Simulation summary

Ag2LiRhH6 (Fm-3m)
functional: r2SCAN
conventional cell volume (40 atoms): 348.9 Å³

MoNiSi (Imma)
functional: r2SCAN
conventional cell volume: 145.8 Å³
number of formula units Z: 4

chromium monophosphide (No. 139)
functional: PBE
conventional cell volume: 58.02 Å³
number of formula units Z: 2

Hf₂W₃ (No. 166)
functional: r2SCAN+SOC
conventional cell volume (hexagonal axes, 15 atoms): 264.7 Å³

La₅Ge₃C (No. 193)
functional: r2SCAN+rVV10
conventional cell volume (18 atoms): 486.2 Å³

Sn2Si (Imma)
functional: PET-MAD-S 1.6 (machine-learned potential)
conventional cell volume: 356.4 Å³
number of formula units Z: 4

HgBi₂ (No. 164)
functional: r2SCAN+rVV10
conventional cell volume: 95.97 Å³
number of atoms in the cell: 3

ScCo₂Si (No. 225)
functional: r2SCAN
conventional cell volume: 200.2 Å³
number of formula units Z: 4